First-principles data

Task: estimate the r2SCAN+rVV10 result for sudburyite (PdSb) (P63/mmc).
Answer: calculated band gap 0.00 eV
In the lab, it shows a band gap of 0 eV (B8_1, a metal, no gap).

Task: estimate the HSE result for Ba2InGaSe5 (Cmc21).
Answer: calculated band gap 1.98 eV

Q: What does HSE give for C₁₁H₈N₂ (#43)?
A: The calculated band gap is 3.86 eV.

Q: What does LAK give for In₂Sc₂YN₅ (#139)?
A: The calculated band gap is 1.21 eV.

Q: What does HSE give for Zr6PdSn (P3)?
A: The calculated band gap is 0.00 eV.

Task: estimate the HSE result for Sc₃PtLi₃O₈ (#166).
Answer: calculated band gap 3.96 eV

Task: estimate the r²SCAN result for MnNi₂S₄ (#74).
Answer: calculated band gap 0.00 eV

Task: estimate the HSE result for C₇H₉N₃O₄ (#2).
Answer: calculated band gap 2.84 eV

Task: estimate the HSE result for Sn₂As₂Te₅ (#164).
Answer: calculated band gap 0.31 eV

Q: What does GW (G₀W₀@r2SCAN) give for zinc-blende InP (#216)?
A: The calculated band gap is 1.45 eV.
When it is measured, the band gap is 1.42 eV (zincblende, 0 K).

Task: estimate the r2SCAN+U result for CrInK₂F₆ (#59).
Answer: calculated band gap 3.33 eV

Q: What does HSE give for NpAg₂Y₂S₆ (#12)?
A: The calculated band gap is 2.27 eV.